Computed values

Within HSEsol, MnAl [P4/mmm] (remark: other calculations of this phase find no net moment) is found to have a net magnetic moment of 3.65 μB/formula unit.
Cs2MoZnF6 [Fm-3m] was studied in PW91 (remark: another spin order may be lower), where its total magnetic moment equals 2.0 μB/formula unit.
Within DFT-r2SCAN, SrZnSb2 [I4/mmm] is found to have a total magnetic moment of 0.00 μB per formula unit.
rock-salt ZnO was studied in DFT-r2SCAN, where its magnetic moment equals 0.00 μB per formula unit.
Within DFT-PBEsol, Sc2Mn2PbSi [Imma] (remark: another spin order may be lower) is found to have a net magnetic moment of 4.37 μB per formula unit.
Within DFT-r2SCAN, BaMgRhAl2 [P4/mmm] is found to have a total magnetic moment per formula unit of 0.72 μB.
Pt3Ni2Au [P4/mmm] was studied in MS0, where its net moment equals 2.93 μB/formula unit.
MoOS [F-43m] was studied in DFT-HSE06 (remark: another spin order may be lower), where its magnetic moment per formula unit equals 2.00 μB.
Within DFT-PBEsol, ReRhSi3 [Pbcn] is found to have a net magnetic moment of 0.00 μB per formula unit.
Within DFT-r2SCAN, NdHf2N3 [P-3m1] (remark: 4f moments left out) is found to have a total spin moment per formula unit of 0.00 μB.
Within PBE0, Heusler Co2FeGe [Fm-3m] is found to have a total magnetic moment per formula unit of 6.0 μB.
Zr6MoTe2 [P-62m] was studied in r²SCAN+rVV10 (remark: the magnetic order is undecided), where its magnetic moment per formula unit equals 1.18 μB.
PdCrO2 [R-3m] was studied in DFT-r2SCAN, where its total spin moment equals 0.00 μB per formula unit.
Within r²SCAN+rVV10, Hg8Bi [P-1] is found to have a M_tot of 0.00 μB per formula unit.
FePt2 [Immm] was studied in HSE12s (remark: doubtful: it relaxed to a cell whose proportions differ from the given one's by over 8%), where its magnetic moment per formula unit equals 4.38 μB.
Within LAK, palladosilicide (Pd2Si) is found to have a total spin moment of 0.00 μB/formula unit.
Hf2MoIr [Fm-3m] was studied in DFT-r2SCAN, where its total spin moment equals 0.00 μB per formula unit.
Within DFT-r2SCAN, K2Au2SnS4 [Fddd] is found to have a total magnetic moment of 0.00 μB/formula unit.
PbNi2F6 [Fm-3m] was studied in DFT-PBE, where its net moment equals 0.00 μB/formula unit.
CaMnZnAs2 [P3m1] was studied in DFT-r2SCAN, where its total magnetic moment equals 0.00 μB/formula unit.
Within DFT-r2SCAN, Gd2MnN3 [Immm] is found to have a net moment of 0.00 μB/formula unit.
Within DFT-r2SCAN, MoVS2Se2 [P3m1] (remark: another spin order may be lower) is found to have a total magnetic moment of 0.97 μB/formula unit.
Within r²SCAN+rVV10, Ba6BiAl(BO3)6 [P-3m1] is found to have a net magnetic moment of 0.00 μB per formula unit.
Within r²SCAN+rVV10, Pt5Au4 [P-3m1] (remark: the magnetic order is undecided) is found to have a magnetic moment of 1.3 μB/formula unit.
Within DFT-r2SCAN, Ni11OsP4 [P1] is found to have a total magnetic moment of 0.00 μB/formula unit.
PbPtBr6 [R-3] was studied in r²SCAN+rVV10, where its total spin moment per formula unit equals 0.00 μB.
Sr3Fe2O6 [R-3c] was studied in r²SCAN+U, where its M_tot equals 0.00 μB per formula unit.
FeNi6 [Immm] was studied in DFT-PBEsol (remark: another spin order may be lower), where its M_tot equals 6.18 μB per formula unit.
Na2MgMn3O8 [R-3m] was studied in DFT-PBE (remark: another spin order may be lower), where its net moment per formula unit equals 9.00 μB.
InTi3N2 [P63/mmc] was studied in DFT-r2SCAN, where its M_tot equals 0.00 μB per formula unit.
Within DFT-r2SCAN, B4O3N2 [Cmcm] is found to have a total spin moment per formula unit of 0.00 μB.
Within r²SCAN+U, CaMn2F6 [P-3m1] is found to have a M_tot of 0.00 μB per formula unit.